A neutral missing Se atom (V_Se) (site 1 of 5) in monoclinic TaW3S3Se5 (space group No. 8) (24-atom cell) was studied in rVV10, where its DOS within ~0.4 eV of EF equals 0.384 states/eV per atom.